Simulation summary

PET-OMat-S (machine-learned potential) run on FeCoPtNi (space group Pmmm, #47) finished: cell volume V = 49.56 Å³, number of atoms in the cell = 4, volume per atom = 12.39 Å³
HSE03 run on CuCd₂GaTe₄ (space group I4̄2m, #121) finished: cell volume = 504.2 Å³, number of atoms in the cell = 16
rMS-RPBEl run on Mg5Se2Te3 (space group I-4m2) finished: cell volume (20 atoms) = 634.0 Å³
PET-OMAD-S (machine-learned potential) run on CsScSeTe (space group Fmmm, #69) finished: unit cell volume = 1133 Å³, number of atoms in the cell = 32
r2SCAN+SOC run on In2Ga3As4Sb (space group R3m) finished: unit cell volume (hexagonal axes) = 788.5 Å³, number of atoms in the cell = 30
r2SCAN+rVV10 run on ZnSe₈ (space group C2, #5) finished: unit cell volume = 433.8 Å³, number of atoms in the cell = 18
r2SCAN+rVV10 run on AuAlS₂ (space group Ibam, #72) finished: unit cell volume = 341.1 Å³, number of atoms in the cell = 16
r2SCAN+rVV10 run on BaAg3Zn2 (space group Cmcm) finished: unit-cell volume (Z = 4) = 514.1 Å³
PET-OMat-S (machine-learned potential) run on W₂ReS₆O₃ (space group Cmmm, #65) finished: volume of the unit cell = 547.8 Å³, number of atoms in the cell = 24
DFT (LDA) run on SbVO₄ (space group I4₁/amd, #141) finished: cell volume (24 atoms) = 321.5 Å³, volume per atom = 13.40 Å³
DFT-PBE run on NaNbS₂ (space group P6₃/mmc, #194) finished: cell volume (Z = 2) = 144.1 Å³
DFT-r2SCAN run on TiCu₂H₃ (space group P4/nmm, #129) finished: unit cell volume = 96.12 Å³, number of atoms in the cell = 12
DFT-r2SCAN run on K₄SSe (space group R3̄m, #166) finished: conventional cell volume (hexagonal axes) = 644.9 Å³, number of formula units Z = 3, volume per atom = 35.83 Å³
r2SCAN+rVV10 run on Ba₃Hg₁₀In (space group Immm, #71) finished: unit cell volume = 777.8 Å³, number of atoms in the cell = 28, volume per atom = 27.78 Å³
PET-MAD-S 1.6+D3(BJ) (machine-learned potential) run on Si₂Se₃S (space group P1, #1) finished: unit cell volume = 163.6 Å³, number of formula units Z = 1
PET-MAD-S 1.6 (machine-learned potential) run on Fr₄K₂I₅Cl (space group P3̄m1, #164) finished: conventional cell volume = 629.7 Å³, number of formula units Z = 1, volume per atom = 52.47 Å³
DFT-r2SCAN run on MgNi₇ (space group Fm3̄m, #225) finished: unit cell volume (Z = 4) = 353.3 Å³
r2SCAN+D3(BJ) run on Zn4TeSeCl4 (space group C2/m) finished: volume of the unit cell (Z = 2) = 442.9 Å³
DFT-PBE run on Mg6SeS2Te3 (space group P-62m) finished: cell volume V = 273.2 Å³, number of atoms in the cell = 12
DFT-PBEsol run on HfZr₃C₄ (space group I4/mmm, #139) finished: unit cell volume = 201.5 Å³, number of atoms in the cell = 16
DFT-PBEsol run on TaNbCN (space group P3m1, #156) finished: unit cell volume = 53.28 Å³, number of formula units Z = 1, volume per atom = 13.32 Å³
DFT-r2SCAN run on SnC5Si2 (space group Amm2) finished: conventional cell volume = 206.5 Å³, number of atoms in the cell = 16
SevenNet-l3i5 (machine-learned potential) run on ScNbSe₄ (space group P2/c, #13) finished: unit cell volume = 292.4 Å³, number of atoms in the cell = 12, volume per atom = 24.37 Å³
HISS run on NiAs-type nickel(II) telluride finished: volume of the conventional unit cell = 70.75 Å³, number of atoms in the cell = 4, volume per atom = 17.69 Å³
PET-OMat-S (machine-learned potential) run on Sn2GeTe3 (space group P-3m1) finished: volume of the unit cell (Z = 1) = 185.0 Å³
DFT-r2SCAN run on Hf12Te3S (space group P1) finished: unit-cell volume = 339.7 Å³, number of formula units Z = 1
r2SCAN+rVV10 run on La₅Ge₃N (space group P6₃/mcm, #193) finished: unit cell volume (18 atoms) = 473.6 Å³
mBEEF run on Ca3ZnO4 (space group Pm) finished: volume of the unit cell (Z = 1) = 126.1 Å³
DFT-PBEsol run on TiGeO₄ (space group Cmmm, #65) finished: unit cell volume = 119.2 Å³, number of formula units Z = 2
r2SCAN+rVV10 run on Pb2ZrSe4 (space group Pbam) finished: cell volume V (14 atoms) = 392.1 Å³
r2SCAN+rVV10 run on Al₃GaSi₂O₁₀ (space group Pnn2, #34) finished: unit cell volume = 347.1 Å³, number of formula units Z = 2
DFT-r2SCAN run on tetragonal spinel copper manganite finished: unit cell volume (Z = 4) = 286.7 Å³